First-principles data

At the PBEsol+DMFT level, HfVO4 in I-4m2 shows a largest local d moment surviving at long times in the paramagnet of 0.970 μB and a maximum instantaneous local moment of a d shell of 1.535 μB.

According to PBEsol+DMFT, Co$_4$Al$_3$Si in P4/mmm has a largest local d moment surviving at long times in the paramagnet of 0.254 μB, a maximum instantaneous local moment of a d shell of 1.327 μB and a mass enhancement factor of 1.501.

According to PBEsol+DMFT, a potassium chromium disulfide(10$\bar{1}$0) slab in P$\bar{3}$m1 (12.4-Å-thick slab) has a largest local d moment surviving at long times in the paramagnet of 3.130 μB and a maximum instantaneous local moment of a d shell of 3.340 μB.

According to PBEsol+DMFT, TaPd$_2$ in I4/mmm has a largest local d moment surviving at long times in the paramagnet of 0.015 μB, a maximum instantaneous local moment of a d shell of 0.814 μB and a mass enhancement factor of 1.012.

According to PBEsol+DMFT, VMnSe$_5$ in P2$_1$/m has a largest local d moment surviving at long times in the paramagnet of 3.169 μB and a maximum instantaneous local moment of a d shell of 3.401 μB.

According to PBEsol+DMFT, a $\mathrm{B_{C}}$ center in HgCoC$_4$N$_4$S$_4$ in I$\bar{4}$ (25% B substitution) has a largest local d moment surviving at long times in the paramagnet of 3.560 μB and a maximum instantaneous local moment of a d shell of 3.620 μB.

At the PBEsol+DMFT level, GdNi$_2$ in Fd$\bar{3}$m shows a largest local d moment surviving at long times in the paramagnet of 0.052 μB and a maximum instantaneous local moment of a d shell of 1.025 μB.

At the PBEsol+DMFT level, MnRuI$_6$ in C2/m shows a largest local d moment surviving at long times in the paramagnet of 4.798 μB and a maximum instantaneous local moment of a d shell of 4.818 μB.

At the PBEsol+DMFT level, Au2CrO2 in P-3m1 (+1% biaxial strain in the (0001) plane) shows a largest local d moment surviving at long times in the paramagnet of 2.853 μB and a maximum instantaneous local moment of a d shell of 3.023 μB.

At the PBEsol+DMFT level, a WRh(101) slab in P4/mmm (4.5-Å-thick slab) shows a largest local d moment surviving at long times in the paramagnet of 0.054 μB, a maximum instantaneous local moment of a d shell of 1.274 μB and a mass enhancement factor of 1.051.

At the PBEsol+DMFT level, NbW$_2$Pt$_2$Al$_4$ in C222 (at 8 gigapascals) shows a largest local d moment surviving at long times in the paramagnet of 0.173 μB, a maximum instantaneous local moment of a d shell of 1.748 μB and a mass enhancement factor of 1.032.

According to PBEsol+DMFT, ZrRu$_2$In in Fm$\bar{3}$m has a largest local d moment surviving at long times in the paramagnet of 0.125 μB, a maximum instantaneous local moment of a d shell of 1.469 μB and a mass enhancement factor of 1.156.

According to PBEsol+DMFT, YRh$_3$Sn$_2$ in P6mm has a largest local d moment surviving at long times in the paramagnet of 0.040 μB, a maximum instantaneous local moment of a d shell of 1.147 μB and a mass enhancement factor of 1.078.

According to PBEsol+DMFT, Fe2Rh2Pt5 in Fmmm has a largest local d moment surviving at long times in the paramagnet of 2.801 μB and a maximum instantaneous local moment of a d shell of 2.978 μB.

At the PBEsol+DMFT level, a $\mathrm{Ni_{Te}}$ center (site 5 of 5) in In$_7$Te$_{10}$ in R32 (1 out of 20) shows a largest local d moment surviving at long times in the paramagnet of 0.005 μB and a maximum instantaneous local moment of a d shell of 0.486 μB.

According to PBEsol+DMFT, a (001)-cut slab of Fe$_3$Co$_4$ (~10 Å thick ({100} of the parent cubic lattice), outermost Co replaced by Mn) has a largest local d moment surviving at long times in the paramagnet of 3.831 μB and a maximum instantaneous local moment of a d shell of 3.933 μB.

According to PBEsol+DMFT, A15 Nb3Sn in Pm-3n (-2% biaxial strain in the (110) plane) has a largest local d moment surviving at long times in the paramagnet of 0.154 μB, a maximum instantaneous local moment of a d shell of 1.743 μB and a mass enhancement factor of 1.124.

At the PBEsol+DMFT level, CaFeNiAs2 in I-4m2 (remark: not the ground state) shows a largest local d moment surviving at long times in the paramagnet of 1.512 μB and a maximum instantaneous local moment of a d shell of 2.146 μB.

At the PBEsol+DMFT level, lead iron tantalate in P4/mmm ((110) plane strained biaxially by -3.6%) (remark: not the ground state) shows a largest local d moment surviving at long times in the paramagnet of 4.619 μB and a maximum instantaneous local moment of a d shell of 4.653 μB.

At the PBEsol+DMFT level, Mn$_2$Co$_{21}$B$_6$ in Fm$\bar{3}$m (at 3 gigapascals) shows a largest local d moment surviving at long times in the paramagnet of 3.324 μB and a maximum instantaneous local moment of a d shell of 3.556 μB.

At the PBEsol+DMFT level, NiPt$_3$ in P4/mmm (remark: not the ground state) shows a largest local d moment surviving at long times in the paramagnet of 0.327 μB, a maximum instantaneous local moment of a d shell of 1.061 μB and a mass enhancement factor of 1.297.

According to PBEsol+DMFT, Hf$_2$Ir$_2$Co$_2$InSn in P$\bar{4}$m2 has a largest local d moment surviving at long times in the paramagnet of 1.043 μB, a maximum instantaneous local moment of a d shell of 1.599 μB and a mass enhancement factor of 3.059.

At the PBEsol+DMFT level, a neutral $\mathrm{v_{Pt}}$ center (site 3 of 5) in FePt$_{12}$In$_3$ in P4/mmm (supercell size: 32 atoms) shows a largest local d moment surviving at long times in the paramagnet of 3.046 μB and a maximum instantaneous local moment of a d shell of 3.173 μB.

At the PBEsol+DMFT level, Cs$_2$NaNbOF$_5$ in I4mm (uniaxial [110] strain of +0.5%) shows a largest local d moment surviving at long times in the paramagnet of 0.976 μB and a maximum instantaneous local moment of a d shell of 1.471 μB.